DFT results

[DFT (r2SCAN)] ErZn2Si2 [I4/mmm] (remark: 4f moments left out): total spin moment = 0.00 μB/formula unit
[DFT (r2SCAN)] SrYAgS₃ [C2/m]: total magnetic moment = 0.00 μB per formula unit
[hybrid DFT (HSE06)] Ni₆Mn₅Fe [C2/m] (remark: doubtful: it relaxed to a cell whose proportions differ from the given one's by over 8%; another spin order may be lower): total spin moment per formula unit = 28.27 μB
[rev-vdW-DF2] zirconium molybdate (ZrMo₂O₈) [P-3m1]: magnetic moment = 0.00 μB/formula unit
[hybrid DFT (HSE06)] LuCoC₂ [Amm2]: total magnetic moment per formula unit = 0.00 μB
[r²SCAN+rVV10] Cs₁₈Br₁₉ [P-1]: total magnetic moment = 0.00 μB per formula unit
[DFT (r2SCAN)] Na3LuSb2 [P-3m1]: total magnetic moment per formula unit = 0.00 μ_B
[optPBE-vdW] Fe5Ni3B4 [Amm2] (remark: another spin order may be lower): net moment per formula unit = 8.59 μB
[DFT (r2SCAN)] Y₂ScPd₃ [Cmcm]: total spin moment per formula unit = 0.00 μB
[r²SCANh] Pb2ZnTeO6 [R-3]: magnetic moment = 0.00 μB/formula unit
[DFT (PBEsol)] CeCu₂Al₃ [P6/mmm]: magnetic moment = 0.53 μB per formula unit
[r²SCAN+U] lithium iron silicate (Li₂FeSiO₄) [Pc]: total magnetic moment per formula unit = 0.00 μB
[PBE+U] Tl₂NiAsO₄ [P2₁] (remark: another spin order may be lower): magnetic moment per formula unit = 1.00 μB
[hybrid DFT (HSE06)] Sr₃Ge₂O₇ [I4/mmm]: total spin moment = 0.00 μB/formula unit
[DFT (r2SCAN)] Fe₅Co₇Si₈ [Pm]: total magnetic moment per formula unit = 15.0 μB
[r²SCAN+rVV10] 3R-MoS2 [R3m]: total spin moment per formula unit = 0.00 μB
[DFT (r2SCAN)] Sc2Ni21B6 [Fm-3m]: total magnetic moment = 1.07 μB per formula unit
[DFT (r2SCAN)] russellite bismuth tungstate: net moment = 0.00 μB/formula unit
[DFT (r2SCAN)] Th₂Cu₅Al₅ [Pmmm]: magnetic moment per formula unit = 0.00 μB
[rev-vdW-DF2] sodium tellurite (Na₂TeO₃) [P2₁/c]: total magnetic moment per formula unit = 0.00 μB
[DFT (r2SCAN)] Hf₃Fe₂In [P4/mmm]: magnetic moment = 1.6 μB/formula unit
[r²SCAN+rVV10] Zn₃AsBr₃ [Pm]: magnetic moment per formula unit = 0.00 μB
[DFT (r2SCAN)] Cr₄C₃N [Pm-3m] (remark: not the ground state): magnetic moment = 8.20 μB per formula unit
[DFT (PBE)] barium manganese fluoride (BaMnF₄) [Cmc2₁] (remark: in its own antiferromagnetic order): total spin moment per formula unit = 0.00 μB